DFT results

| Formula | Symmetry | Functional | Remark | Result |
|---|---|---|---|---|
| Ru$_2$LaB$_6$ | Immm, No. 71 | DFT-PBE | - | total magnetic moment 0.00 μB per formula unit |
| Ni$_5$Pd$_2$ | C2/m, No. 12 | revPBE | another spin order may be lower | total magnetic moment per formula unit 3.91 μ_B |
| Fe$_4$LuSi$_2$ | Cmmm, No. 65 | DFT-r2SCAN | - | magnetic moment 8.98 μB per formula unit |
| C15 Zn$_2$Hf | Fd$\bar{3}$m, No. 227 | revPBE+D3 | - | magnetic moment per formula unit 0.80 μB |
| Ir$_4$Ni$_2$Sr$_2$KSi$_4$As$_2$ | I4/mmm, No. 139 | DFT-r2SCAN | - | magnetic moment 0.00 μB/formula unit |
| Cu$_3$Li$_4$NaF$_{12}$ | Im$\bar{3}$, No. 204 | DFT-r2SCAN | - | magnetic moment 2.0 μB per formula unit |
| MnAs2O6 | P-31m | DFT-PBEsol | other calculations of this phase find no net moment | total spin moment 5.00 μB/formula unit |
| Zr$_2$O$_3$ | P4$_2$/nmc, No. 137 | DFT-r2SCAN | - | magnetic moment per formula unit 0.00 μB |